DFT results

Rb5US5 (space group C2/m); r2SCAN+rVV10; magnitude of ms(U) with SOC 1.12 μB
Ru2Bi2O7 pyrochlore; r²SCAN; magnitude of ms(Ru) with SOC 0.91 μB
NpMg2Na3Se6 (space group C2/m); r²SCAN; magnitude of ms(Np) with SOC 2.42 μB
IrCs4O4 (space group C2/m); r²SCAN; magnitude of ms(Ir) with SOC 1.12 μB; magnitude of ms(O) with SOC 0.26 μB
BiNiO3 (space group P21/m); r2SCAN+U; magnitude of ms(Ni) with SOC 1.65 μB
MnRhPuO6 (space group C2/c); r2SCAN+U; magnitude of ms(Mn) with SOC 3.41 μB; magnitude of ms(Pu) with SOC 2.12 μB; spin contribution to the total magnetic moment with SOC 5.88 μB per formula unit
CmFePO (space group P4/nmm); r²SCAN; Cm-site μ_spin magnitude (incl. SO coupling) 6.11 μB; magnitude of ms(Fe) with SOC 2.50 μB
NiTl3K3Br8 (space group R-3m); r2SCAN+U+rVV10; magnitude of ms(Ni) with SOC 1.68 μB
ReO2Br2 (space group I4/mmm); r2SCAN+rVV10; magnitude of ms(Re) with SOC 0.19 μB
PuCe2K3Te6 (space group C2/m); r2SCAN+rVV10; magnitude of ms(Ce) with SOC 1.04 μB; magnitude of ms(Pu) with SOC 4.79 μB; spin contribution to the total magnetic moment with SOC 6.85 μB per formula unit
Mg3NpO6 (space group R-3); r2SCAN+U; magnitude of ms(Np) with SOC 0.97 μB
MnPtTeO6 (space group P-31c); r2SCAN+U; magnitude of ms(Mn) with SOC 4.30 μB
UCaCsCl6 (space group P-31c); r2SCAN+U; magnitude of ms(U) with SOC 2.61 μB; spin contribution to the total magnetic moment with SOC 2.90 μB per formula unit
Pu2TlCsCl8 (space group P2/m); r2SCAN+U; magnitude of ms(Pu) with SOC 4.53 μB
Re2MnSr4O12 (space group R-3m); r2SCAN+U; magnitude of ms(Mn) with SOC 4.06 μB
SnNpTlBr6 (space group P-31c); r2SCAN+rVV10; magnitude of ms(Np) with SOC 3.63 μB; spin contribution to the total magnetic moment with SOC 3.88 μB per formula unit
Ta2Mg2CuO8 (space group C2/c); r2SCAN+U; magnitude of ms(Cu) with SOC 0.75 μB; spin contribution to the total magnetic moment with SOC 1.00 μB per formula unit
OsLaBa2O6 (space group Fm-3m); r²SCAN; magnitude of ms(Os) with SOC 1.30 μB
MoI3 (space group P63/mcm); r2SCAN+U+rVV10; magnitude of ms(Mo) with SOC 2.47 μB
Al3PtHf2 (space group P63/mmc); r²SCAN; magnitude of ms(Hf) with SOC 0.18 μB
VTe3 (space group P21/c); r2SCAN+rVV10; magnitude of ms(V) with SOC 1.93 μB
InEuFr2I6 (space group Fm-3m); r2SCAN+rVV10; magnitude of ms(Eu) with SOC 6.70 μB
CrBaTlCl6 (space group P-31c); r2SCAN+U+rVV10; magnitude of ms(Cr) with SOC 2.75 μB; spin contribution to the total magnetic moment with SOC 3.00 μB per formula unit
AcEuS2 (space group P4/mmm); r2SCAN+rVV10; magnitude of ms(Eu) with SOC 6.78 μB
PaMnAsO (space group P4/nmm); r²SCAN; magnitude of ms(Pa) with SOC 0.35 μB; magnitude of ms(Mn) with SOC 3.51 μB; spin contribution to the total magnetic moment with SOC 3.07 μB per formula unit
NiFrBr3 (space group P63/mmc); r2SCAN+U+rVV10; magnitude of ms(Ni) with SOC 1.63 μB
Pt4MnCa2Si3 (space group P-4m2); r²SCAN; magnitude of ms(Mn) with SOC 3.79 μB
Na2EuIO6 (space group P21/c); r²SCAN; magnitude of ms(Eu) with SOC 5.90 μB; spin contribution to the total magnetic moment with SOC 5.98 μB per formula unit
InPdU (space group P-62m); r²SCAN; magnitude of ms(U) with SOC 2.32 μB
FrPtS2O8 (space group P-1); r²SCAN; magnitude of ms(Pt) with SOC 0.31 μB
Np2LiKCl8 (space group P-1); r2SCAN+rVV10; magnitude of ms(Np) with SOC 3.53 μB; spin contribution to the total magnetic moment with SOC 7.76 μB per formula unit
VPaCl6 (space group C2/m); r2SCAN+U+rVV10; magnitude of ms(Pa) with SOC 0.89 μB; magnitude of ms(V) with SOC 2.45 μB; spin contribution to the total magnetic moment with SOC 3.93 μB per formula unit